At the r2SCAN+rVV10 level, amorphous (La2O3)0.77(Lu2O3)0.23 (remark: a learned potential made the glass) shows a Cahill-Pohl lower limit to the thermal conductivity at 300 K of 0.67 W/(m·K), a high-temperature minimum thermal conductivity (Cahill model) of 0.72 W/(m·K), a longitudinal wave velocity of 4.27 km/s and a transverse elastic wave velocity of 2.10 km/s.
At the r2SCAN+rVV10 level, amorphous In69Zn31 oxide (remark: a learned potential made the glass) shows a Cahill-Pohl lower limit to the thermal conductivity at 300 K of 0.90 W/(m·K), a high-temperature minimum thermal conductivity (Cahill model) of 1.0 W/(m·K), a longitudinal wave velocity of 4.97 km/s and a transverse elastic wave velocity of 2.47 km/s.
At the r2SCAN+rVV10 level, amorphous Hf72Al28 oxide (remark: a learned potential made the glass) shows a Cahill-Pohl lower limit to the thermal conductivity at 300 K of 1.0 W/(m·K), a high-temperature minimum thermal conductivity (Cahill model) of 1.2 W/(m·K), a longitudinal wave velocity of 5.31 km/s and a transverse elastic wave velocity of 2.83 km/s.
At the r2SCAN+rVV10 level, amorphous Si0.74Mg0.18La0.08O1.145N0.423 (remark: a learned potential made the glass) shows a Cahill-Pohl lower limit to the thermal conductivity at 300 K of 1.2 W/(m·K), a high-temperature minimum thermal conductivity (Cahill model) of 1.5 W/(m·K), a longitudinal wave velocity of 6.82 km/s and a transverse elastic wave velocity of 3.86 km/s.
According to r2SCAN+rVV10, amorphous B50N50 (at.%, 2.735 g/cc) (remark: a learned potential made the glass) has a Cahill-Pohl lower limit to the thermal conductivity at 300 K of 1.9 W/(m·K), a high-temperature minimum thermal conductivity (Cahill model) of 3.8 W/(m·K), a longitudinal wave velocity of 12.1 km/s and a transverse elastic wave velocity of 7.11 km/s.
According to r2SCAN+rVV10, amorphous Zn75Sn20In5 oxide (remark: a learned potential made the glass) has a Cahill-Pohl lower limit to the thermal conductivity at 300 K of 0.94 W/(m·K), a high-temperature minimum thermal conductivity (Cahill model) of 1.1 W/(m·K), a longitudinal wave velocity of 5.08 km/s and a transverse elastic wave velocity of 2.52 km/s.
According to r2SCAN+rVV10, amorphous (Bi2O3)0.398(PbO)0.496(Ta2O5)0.105 (remark: a learned potential made the glass) has a Cahill-Pohl lower limit to the thermal conductivity at 300 K of 0.40 W/(m·K), a high-temperature minimum thermal conductivity (Cahill model) of 0.41 W/(m·K), a longitudinal wave velocity of 2.48 km/s and a transverse elastic wave velocity of 1.34 km/s.
At the r2SCAN+rVV10 level, amorphous Hf0.73Lu0.16Al0.11O0.746N0.746 (remark: a learned potential made the glass) shows a Cahill-Pohl lower limit to the thermal conductivity at 300 K of 0.89 W/(m·K), a high-temperature minimum thermal conductivity (Cahill model) of 0.98 W/(m·K), a longitudinal wave velocity of 4.71 km/s and a transverse elastic wave velocity of 2.48 km/s.
At the r2SCAN+rVV10 level, amorphous Si0.62Ca0.38O1.138N0.321 (remark: a learned potential made the glass) shows a Cahill-Pohl lower limit to the thermal conductivity at 300 K of 1.1 W/(m·K), a high-temperature minimum thermal conductivity (Cahill model) of 1.3 W/(m·K), a longitudinal wave velocity of 6.37 km/s and a transverse elastic wave velocity of 3.57 km/s.
According to r2SCAN+rVV10, amorphous Ge41Se59 (remark: a learned potential made the glass; its conductivities tend to be high) has a Cahill-Pohl lower limit to the thermal conductivity at 300 K of 0.31 W/(m·K), a high-temperature minimum thermal conductivity (Cahill model) of 0.31 W/(m·K), a longitudinal wave velocity of 2.47 km/s and a transverse elastic wave velocity of 1.36 km/s.
According to r2SCAN+rVV10, amorphous Si80Ca20 oxide (remark: a learned potential made the glass) has a Cahill-Pohl lower limit to the thermal conductivity at 300 K of 0.98 W/(m·K), a high-temperature minimum thermal conductivity (Cahill model) of 1.1 W/(m·K), a longitudinal wave velocity of 5.40 km/s and a transverse elastic wave velocity of 3.21 km/s.
According to r2SCAN+rVV10, amorphous Si63N18H19 (at.%, 2.310 g/cc) (remark: a learned potential made the glass) has a Cahill-Pohl lower limit to the thermal conductivity at 300 K of 1.2 W/(m·K), a high-temperature minimum thermal conductivity (Cahill model) of 1.5 W/(m·K), a longitudinal wave velocity of 7.75 km/s and a transverse elastic wave velocity of 4.37 km/s.
At the r2SCAN+rVV10 level, amorphous (In2O3)0.325(ZnO)0.344(SnO2)0.331 (remark: a learned potential made the glass) shows a Cahill-Pohl lower limit to the thermal conductivity at 300 K of 0.90 W/(m·K), a high-temperature minimum thermal conductivity (Cahill model) of 1.0 W/(m·K), a longitudinal wave velocity of 4.99 km/s and a transverse elastic wave velocity of 2.46 km/s.
According to r2SCAN+rVV10, amorphous Al55Hf35Si10 oxide (remark: a learned potential made the glass) has a Cahill-Pohl lower limit to the thermal conductivity at 300 K of 1.2 W/(m·K), a high-temperature minimum thermal conductivity (Cahill model) of 1.4 W/(m·K), a longitudinal wave velocity of 6.00 km/s and a transverse elastic wave velocity of 3.22 km/s.
At the r2SCAN+rVV10 level, amorphous Ag10Ge17Se45S28 (remark: a learned potential made the glass; its conductivities tend to be high) shows a Cahill-Pohl lower limit to the thermal conductivity at 300 K of 0.31 W/(m·K), a high-temperature minimum thermal conductivity (Cahill model) of 0.32 W/(m·K), a longitudinal wave velocity of 2.51 km/s and a transverse elastic wave velocity of 1.30 km/s.
At the r2SCAN+rVV10 level, amorphous Si51Al27Ca22 oxide (remark: a learned potential made the glass) shows a Cahill-Pohl lower limit to the thermal conductivity at 300 K of 1.1 W/(m·K), a high-temperature minimum thermal conductivity (Cahill model) of 1.3 W/(m·K), a longitudinal wave velocity of 6.24 km/s and a transverse elastic wave velocity of 3.47 km/s.